Calculations on ScRhSi [Pnma] with PBEsol+DMFT yield an electronic heat capacity coefficient γ of 2.637 mJ/(mol K²).

Calculations on CrMoP2 [P-6m2] (P-6m2-type order, 6% pairs of dissimilar atoms) with PBEsol+DMFT yield an electronic heat capacity coefficient γ of 7.320 mJ/(mol K²).

With PBEsol+DMFT, we obtain for Ti4CdAg [P4/mmm] an electronic heat capacity coefficient γ of 12.054 mJ/(mol K²).

Calculations on W2VSnS8 [Imm2] with PBEsol+DMFT yield an electronic heat capacity coefficient γ of 31.74 mJ/(mol K²).

With PBEsol+DMFT, we obtain for a (101)-oriented film of V2Fe3Al (t_film ≈ 11 Å, surface ∥ parent {310}_cubic, outermost Fe → Co) an electronic heat capacity coefficient γ of 15.234 mJ/(mol K²).

With PBEsol+DMFT, we obtain for Fe5Al6 [Immm] ((010)-plane biaxial strain: +1%) an electronic heat capacity coefficient γ of 110.1 mJ/(mol K²).

With PBEsol+DMFT, we obtain for TiTa2Mo [Immm] an electronic heat capacity coefficient γ of 10.992 mJ/(mol K²).

With PBEsol+DMFT, we obtain for C15 TiCo2 an electronic heat capacity coefficient γ of 15.099 mJ/(mol K²).

With PBEsol+DMFT, we obtain for FeCo8 [I4/mmm] an electronic heat capacity coefficient γ of 104.40 mJ/(mol K²).

With PBEsol+DMFT, we obtain for HfFeAs [P-62m] (lattice parameters set to NbFeAs values) an electronic heat capacity coefficient γ of 10.977 mJ/(mol K²).

With PBEsol+DMFT, we obtain for Ca2Co4B4ON [Cmmm] an electronic heat capacity coefficient γ of 21.64 mJ/(mol K²).

With PBEsol+DMFT, we obtain for Hf2VSSe5 [P3m1] an electronic heat capacity coefficient γ of 32.472 mJ/(mol K²).